Crystal, Space group, Case, Theory, Remark, Result
trigonal ZnMgSrF6, P-31c, conduction electrons, HSE06+SOC, -, thermoelectric power at 600 K and a carrier density of 1e+18 cm⁻³ -502 μV K⁻¹; thermoelectric power at 600 K and a carrier density of 1e+19 cm⁻³ -307 μV K⁻¹; thermoelectric power at 600 K and a carrier density of 1e+20 cm⁻³ -134 μV K⁻¹
orthorhombic NpSeI, Pmmn, -, r2SCAN+rVV10 shifted to the HSE06 gap, -, calculated offset of the absorption onset above the band gap 0.08 eV; absorption threshold for vertical transitions at α = 10 μm⁻¹ 2.43 eV; direct-transition absorption coefficient α(589 nm) 0.00 per μm; maximum theoretical PV efficiency for a 0.5-micrometer-thick absorber (direct absorption only) 15.3 %
orthorhombic ReCu2Cl6, Pnn2, -, r2SCAN+rVV10, -, average volume per atom 22 Å³/atom
La in place of Ti at the interface of TiSi(111) on Si(001), -, 0.56×10¹⁴ per cm², r²SCAN, an idealized interface; this method failed its lab check, "segregation energy from bulk TiSi -2.91 eV; n-type SBH modulation by the interfacial dopant, relative to the undoped contact -0.01 eV"
tetragonal Ga3PdLa, I4mm, -, HSE, -, min. optical phonon freq. at Γ (imag. as negative) 74.18 cm^-1
glassy LaAlO (atomic ratio La:Al:O = 20:20:60), -, Al-site Te, HSE, this method missed its lab check; a learned potential made the glass; often inside a band, site-to-site standard deviation of the vertical transition level (+2 → +3) relative to the valence band maximum 0.52 eV; site-to-site standard deviation of the vertical transition level (+1 → +2) relative to the valence band maximum 0.05 eV; site-to-site standard deviation of the vertical transition level (+1 → 0) relative to the valence band maximum 0.21 eV
monoclinic InSiTe3, C2/m, "Te-site Sb, crystallographic position 8j, x/a = 0.24, y/b = 0.17, z/c = 0.74", HSE, -, charge-state transition level (+/-) referenced to the VBM 0.45 eV; charge-state transition level (+/-) under the CBM 0.65 eV
orthorhombic PtPdCa, Imma, -, r²SCAN, -, elastic stiffness constant C11 223 GPa; elastic stiffness constant C12 77.3 GPa; elastic stiffness constant C13 101 GPa; elastic stiffness constant C22 184 GPa; elastic stiffness constant C23 99.1 GPa; elastic stiffness constant C33 177 GPa
Heusler Co2NbAl, Fm-3m, "(111) surface, ending in Co over Al and, on the other side, ending in Nb over Co", r²SCAN, -, γ_avg 2.99 J/m^2; mean tensile surface stress averaged over in-plane directions 3.4 N/m
YbHgSn, P63mc, -, r²SCAN, -, number of electrons in occupied 5d states per Yb atom 2.0; centre of gravity of the occupied Yb 5d states with respect to the Fermi energy -3.99 eV; number of electrons in occupied 4f states per Yb atom 13.8; centre of gravity of the occupied Yb 4f states with respect to the Fermi energy -0.40 eV; number of electrons in occupied 5d states per Hg atom 9.8; centre of gravity of the occupied Hg 5d states with respect to the Fermi energy -8.32 eV
Ba2Nb5O9(001) deposited on Cs2O(0001), -, -, r2SCAN+rVV10, -, shortest nearest-neighbour distance across the interface 3.08 angstrom; interface dipole Δ 1.67 eV
orthorhombic GaIn2Ir2, Immm, -, r²SCAN, -, principal EFG component Vzz at the In site -7.93 ×10²¹ V/m²; electric field gradient asymmetry η at the indium nucleus 0.57; absolute value of eQV_zz/h at the indium nucleus 148 MHz; maximum indium nuclear quadrupole resonance (NQR) frequency 24.0 MHz; principal EFG component Vzz at the Ga site 20.4 ×10²¹ V/m²; electric field gradient asymmetry η at the gallium nucleus 0.53
tetragonal UMg3N4, I4/mmm, -, r2SCAN shifted to the HSE06 gap+SOC, -, refractive index at 589 nm (E ⊥ c) 2.59; c-axis refractive index at 589 nm 2.64
CaIrAl4, Pmma, -, r²SCAN, -, density of states at the Fermi level 0.24 per eV per atom
orthorhombic Ga3ZnCa4, Pmm2, -, r²SCAN, -, reflectance trough wavelength 490 nm; reflectance at the dip minimum 48 %
rhombohedral TaSc4C4Br, R-3m, -, r²SCAN, -, average volume per atom 14 Å³/atom